Calculated properties

## Cs2AgAuS2 (Pmma)
r²SCAN+rVV10 results
volume: 32.1 Å³/atom

## Sc2RuPd (Fm-3m, No. 225)
r2SCAN results
density: 7.31 g/cm³
cohesive energy: 5.41 eV/atom
states at Fermi level: 0.321 per eV per atom

## CrVBr4 (C2/c, No. 15)
r²SCAN+U+rVV10 results
largest altermagnetic splitting: 0.15 eV
mean altermagnetic splitting: 0.029 eV
lead of the best altermagnetic order over the best other: 4.2 meV per magnetic atom

## ordered Na1.75Li0.25O (R3m, No. 160)
r2SCAN results
density: 2.41 g/cm³
energy above competing phases: 34 meV/atom

## Ac2TiSeS4 (P2_1, No. 4)
r²SCAN+rVV10 results
density: 6.15 g/cm³
energy above competing phases: 14 meV/atom
cohesive energy: 5.57 eV/atom

## ZrWN (P3m1, No. 156)
LDA results
volume: 13.5 Å³/atom

## NiSi (Pmmn, No. 59), (001)-oriented surface, film 4.7 angstroms in thickness
PBE results
remark: doubtful
density of states within about 0.2 eV of the Fermi level: 0.345 states/eV per atom

## Cs3PtAu2 (P6_3/mmc, No. 194), wavelength: 1064, thickness: 10
PBEsol, for the best-conducting or the mean polarisation results
energy of the lowest plasmon for the best-conducting or the mean polarisation: 4.47 eV
photon energy at which transitions between bands give an ε2 of 1 for the best-conducting or the mean polarisation: 0.32 eV